Simulation summary

formula	symmetry	method	result
barium orthotellurate	R-3	DFT-r2SCAN	energy above the ground-state hull 17 meV/atom; E_coh 5.02 eV/atom; volumetric mass density 6.18 g/cm3; formation energy with SOC -2.474 eV/atom
Rb2AgVBr6	C2/m	r2SCAN+U+rVV10	energy above the ground-state hull 12 meV/atom; volumetric mass density 4.36 g/cm3
AlVO4	P-1	DFT-r2SCAN	energy above the ground-state hull 0.0 meV/atom; E_coh 6.13 eV/atom; volumetric mass density 3.33 g/cm3
NaAgZr2F11	P-1	DFT-r2SCAN	energy above the ground-state hull 26 meV/atom; E_coh 5.03 eV/atom; volumetric mass density 3.87 g/cm3
Sr4SbPBr2	P2/m	r2SCAN+rVV10	energy above the ground-state hull 42 meV/atom; E_coh 3.88 eV/atom; volumetric mass density 4.07 g/cm3; formation energy with SOC -1.746 eV/atom
C11H17ClPd	P-1	r2SCAN+rVV10	energy above the ground-state hull 97 meV/atom; E_coh 4.46 eV/atom; volumetric mass density 1.94 g/cm3
K2TlLaBr6	R3	r2SCAN+rVV10	energy above the ground-state hull 76 meV/atom; E_coh 3.59 eV/atom; volumetric mass density 3.83 g/cm3; formation energy with SOC -1.837 eV/atom
Tl2CdFeCl6	P4mm	r2SCAN+U+rVV10	energy above the ground-state hull 46 meV/atom; volumetric mass density 5.15 g/cm3; formation energy with SOC -1.186 eV/atom
K3Cu2CoF9	P4/mmm	r2SCAN+U	energy above the ground-state hull 19 meV/atom; volumetric mass density 3.98 g/cm3
(NH4)2OsBr6	I4/mmm	r2SCAN+rVV10	energy above the ground-state hull 0.0 meV/atom; E_coh 3.19 eV/atom; volumetric mass density 4.33 g/cm3; formation energy with SOC -0.501 eV/atom
Li5IrO4	C2/m	DFT-r2SCAN	energy above the ground-state hull 28 meV/atom; E_coh 4.36 eV/atom; volumetric mass density 4.85 g/cm3; formation energy with SOC -1.726 eV/atom
Ba3In2MoO9	Immm	DFT-r2SCAN	energy above the ground-state hull 0.0 meV/atom; E_coh 5.34 eV/atom; volumetric mass density 6.76 g/cm3